Calculated properties

Formula  Method  Remark  Result
amorphous Al53Si29B18 oxide  r2SCAN+rVV10  a learned potential made the glass  harmonic heat capacity (500 K) 1.03 J/(g K); harmonic heat capacity (600 K) 1.10 J/(g K)
amorphous Si94Al6 oxide  r2SCAN+rVV10  a learned potential made the glass; the cells have voids  harmonic heat capacity (100 K) 0.257 J/(g K); harmonic heat capacity (150 K) 0.409 J/(g K); harmonic heat capacity (200 K) 0.537 J/(g K); harmonic heat capacity (250 K) 0.644 J/(g K); harmonic heat capacity (300 K) 0.736 J/(g K); harmonic heat capacity (400 K) 0.876 J/(g K)
amorphous As27In15S58  r2SCAN+rVV10  a learned potential made the glass  harmonic heat capacity (100 K) 0.254 J/(g K); harmonic heat capacity (150 K) 0.327 J/(g K); harmonic heat capacity (200 K) 0.368 J/(g K); harmonic heat capacity (250 K) 0.392 J/(g K); harmonic heat capacity (300 K) 0.406 J/(g K); harmonic heat capacity (400 K) 0.422 J/(g K)
non-crystalline W40Ni25Si10P25  r²SCAN  a learned potential made the glass  harmonic heat capacity (500 K) 0.243 J/(g K); harmonic heat capacity (600 K) 0.245 J/(g K)
non-crystalline Fe67Y20B13  r²SCAN  a learned potential made the glass  harmonic heat capacity (100 K) 0.240 J/(g K); harmonic heat capacity (150 K) 0.316 J/(g K); harmonic heat capacity (200 K) 0.358 J/(g K); harmonic heat capacity (250 K) 0.382 J/(g K); harmonic heat capacity (300 K) 0.398 J/(g K); harmonic heat capacity (400 K) 0.416 J/(g K)
amorphous B34Y30Si19Al17 oxynitride with 5% N  r2SCAN+rVV10  a learned potential made the glass  harmonic heat capacity (500 K) 0.786 J/(g K); harmonic heat capacity (600 K) 0.833 J/(g K)
Sb25Se44S31 glass  r2SCAN+rVV10  a learned potential made the glass  harmonic heat capacity (500 K) 0.324 J/(g K); harmonic heat capacity (600 K) 0.327 J/(g K)
(SiO2)0.895(Al2O3)0.105 glass  r2SCAN+rVV10  a learned potential made the glass  harmonic heat capacity (500 K) 0.976 J/(g K); harmonic heat capacity (600 K) 1.04 J/(g K)